{"formula": "PbSrZrSnO₆", "sg": "No. 123", "xc": "PBEsol", "volume of the unit cell [Å³]": 276.7, "number of atoms in the cell": 20}
{"formula": "Ba₃SnTe₄", "sg": "No. 35", "xc": "HSE06", "unit cell volume [Å³]": 661.3, "number of atoms in the cell": 16, "volume per atom [Å³]": 41.33}
{"formula": "In₂PAs", "sg": "No. 166", "xc": "vdW-DF", "cell volume V (hexagonal axes) [Å³]": 294.2, "number of formula units Z": 3}
{"formula": "NdCo₈As₂", "sg": "No. 12", "xc": "PBE", "unit-cell volume [Å³]": 295.9, "number of formula units Z": 2}
{"formula": "L12 Ag₃Au", "sg": "No. 221", "xc": "PBEsol", "cell volume (4 atoms) [Å³]": 66.67, "volume per atom [Å³]": 16.67}
{"formula": "Zr3TiPt4Pd8", "sg": "I4/mmm", "xc": "r2SCAN", "volume of the conventional unit cell [Å³]": 504.7, "number of formula units Z": 2, "volume per atom [Å³]": 15.77}
{"formula": "TiTa₂NbN₄", "sg": "No. 10", "xc": "PBE", "conventional cell volume [Å³]": 83.85, "number of formula units Z": 1, "volume per atom [Å³]": 10.48}
{"formula": "Fe2CoPt3Rh2", "sg": "Pmm2", "xc": "PBE", "cell volume [Å³]": 111.4, "number of formula units Z": 1}
{"formula": "In₆P₅As", "sg": "No. 146", "xc": "GFN1-xTB (tight binding)", "unit-cell volume (hexagonal axes) [Å³]": 966.6, "number of atoms in the cell": 36}
{"formula": "Ga₄AlP₅", "sg": "No. 119", "xc": "GFN1-xTB (tight binding)", "volume of the unit cell (20 atoms) [Å³]": 445.5}
{"formula": "Al₄Se₃S", "sg": "No. 160", "xc": "PET-OMat-S+D3(BJ) (machine-learned potential)", "unit-cell volume (hexagonal axes) [Å³]": 568.3, "number of formula units Z": 3}
{"formula": "rock-salt PbTe", "sg": "Fm-3m", "xc": "revPBE", "cell volume (Z = 4) [Å³]": 289.5}